Simulation summary

1. Ni₂MoGe₃ (Pmc2₁): r²SCAN volume of the unit cell 168.4 Å³, number of formula units Z 2
2. K₅AgBi₂ (P6₃/mmc): r²SCAN cell volume V (16 atoms) 675.4 Å³
3. Pt9Li2Ag (P-3m1): vdW-DF3-opt1 volume of the conventional unit cell 176.2 Å³, number of atoms in the cell 12
4. Ca2PbHf3O9 (P4/mmm): GGA-PBE unit cell volume (Z = 1) 209.4 Å³, volume per atom 13.96 Å³
5. KPt2S3 (R-3m): GGA-PBEsol unit-cell volume (hexagonal axes, Z = 6) 821.6 Å³
6. Zn₂Sn₃O₈ (P6₃mc): HSE unit cell volume 316.2 Å³, number of formula units Z 2
7. ZrTi₂Pt₃Si₃ (P3m1): r²SCAN cell volume (9 atoms) 158.2 Å³
8. Nb₅Mn (Cmmm): r2SCAN+rVV10 cell volume V 199.4 Å³, number of atoms in the cell 12, volume per atom 16.61 Å³
9. Ru₂IrSi₃ (P4/mmm): PET-OMAD-S (machine-learned potential) cell volume V 75.45 Å³, number of formula units Z 1
10. FeCo₂Ni (I4/mmm): EAM (force field) volume of the conventional unit cell 89.55 Å³, number of formula units Z 2
11. Li₂PtS₃ (P3̄1m): r2SCANh unit cell volume 194.6 Å³, number of atoms in the cell 12, volume per atom 16.22 Å³
12. SnMoS₂Se₂ (P6̄m2): rVV10 unit cell volume (6 atoms) 133.1 Å³
13. Hf₃Pd₂AuAl₃ (P6̄2m): r²SCAN unit cell volume (Z = 1) 158.9 Å³
14. Pt₃Si₂ (Cmcm): r²SCAN unit cell volume 299.8 Å³, number of atoms in the cell 20, volume per atom 14.99 Å³
15. ordered WS₁.₅Se₀.₅ (P3̄m1): GFN1-xTB (tight binding) volume of the conventional unit cell 209.4 Å³, number of atoms in the cell 12
16. barium trisulfide (BaS₃) (P4̄2₁m): DFT-LDA unit cell volume 182.4 Å³, number of atoms in the cell 8, volume per atom 22.80 Å³
17. Y₂CuZnSb₂O₂ (P4̄m2): GGA-PBEsol volume of the conventional unit cell (8 atoms) 147.9 Å³, volume per atom 18.49 Å³
18. CdZn₃S₃Se (R3m): vdW-DF-cx cell volume V (hexagonal axes) 529.6 Å³, number of atoms in the cell 24
19. CTe₁₄ (R3̄m): r2SCAN+D3(BJ) unit cell volume (hexagonal axes, Z = 3) 1806 Å³, volume per atom 40.14 Å³
20. Pb₂Sn₂MgCdSe₆ (C2): HSE unit cell volume 631.2 Å³, number of atoms in the cell 24
21. YMnGe (P6̄2m): r²SCAN unit cell volume 180.2 Å³, number of atoms in the cell 9, volume per atom 20.02 Å³
22. BaAg₂VS₄ (I222): GGA-PBEsol unit cell volume 357.7 Å³, number of formula units Z 2
23. NaBe₄As₂P (C2/m): r²SCAN volume of the unit cell 245.9 Å³, number of formula units Z 2
24. Pb₃TeO₄I₂ (Amm2): CAM-B3LYP cell volume V 467.5 Å³, number of atoms in the cell 20